Calculations on phi-In2Ag with SevenNet-l3i5 (machine-learned potential) yield a cell volume of 281.7 Å³ and a number of formula units Z of 4.

Calculations on CaHf2N3 [P-3m1] with r2SCAN yield a volume of the conventional unit cell (Z = 1) of 74.58 Å³.

With PET-OMat-S (machine-learned potential), we obtain for Ga2AlN2P [Imm2] a unit cell volume (12 atoms) of 169.2 Å³.

Calculations on alpha-elemental tin [Fd-3m, cubic] with PBE yield a unit cell volume (8 atoms) of 294.5 Å³.

With r2SCAN, we obtain for Y2P4O13 [C222_1, orthorhombic] a cell volume V (76 atoms) of 1050 Å³.

Calculations on In6Zr [Fm-3m, cubic] with MS-PBEl yield a cell volume of 707.4 Å³, a number of formula units Z of 4 and a volume per atom of 25.27 Å³.

With r2SCAN, we obtain for Cu2Se3 [Fdd2, orthorhombic] a cell volume (40 atoms) of 846.4 Å³.

Calculations on Al4YLa3O12 [Im-3m, cubic] with PBEsol yield a unit cell volume of 422.5 Å³ and a number of atoms in the cell of 40.